crystal & symmetry & functional & remark & LO(Γ) frequency [cm^-1] \\
\hline
barium manganese oxide (BaMnO$_3$) & No. 186 & PBEsol & the highest of several in any direction & 678 \\